Crystal  Space group  Functional  Volume of the conventional unit cell [Å³]  Number of formula units Z
ZrCeSi$_{2}$  P2$_{1}$/m, no. 11  DFT (r2SCAN)  164.2  2